crystal	symmetry	method	result
ZrTiTe3	Cmc21, No. 36	r²SCAN+rVV10	unit cell volume (20 atoms) 564.6 Å³
Cd3Ga3Sb3Se2S	Cm, No. 8	hybrid DFT (HSE06)	unit cell volume 681.3 Å³; number of formula units Z 2
Fe(OH)3·H2O	R3, No. 146	r²SCAN+U+rVV10	unit cell volume (hexagonal axes, 90 atoms) 711.0 Å³
HfSc2PdCu2Zn3	Amm2, No. 38	DFT (PBEsol)	unit cell volume (18 atoms) 286.7 Å³
Gd3Be4ScAl4O16	Pm	DFT (r2SCAN)	unit cell volume (Z = 1) 290.6 Å³; volume per atom 10.38 Å³
Y2TaN3O	Immm	CHGNet 0.3.0 (machine-learned potential)	unit cell volume 190.6 Å³; number of atoms in the cell 14
Ga2NAs	P3m1, No. 156	PET-OMat-S (machine-learned potential)	unit cell volume (Z = 1) 69.34 Å³
Cs2AgInClF5	I4mm, No. 107	DFT (r2SCAN)	unit cell volume 412.8 Å³; number of formula units Z 2